Calculated properties

Calculations on rhombohedral Al4C3 (space group R-3m) with phonons at Γ and the response to a field (r2SCAN+rVV10) yield an AMSET input static dielectric constant ε<sub>0</sub> of 15.8 and an effective polar-optical-phonon (POP) energy of 84 meV.
With phonons at Γ and the response to a field (r2SCAN+rVV10), we obtain for AgZnAuSiTe4 (space group I-4) (temperature: 300, bands: hse06, carriers: electrons, doping: 19) an AMSET input static dielectric constant ε<sub>0</sub> of 14.1 and an effective polar-optical-phonon (POP) energy of 11 meV.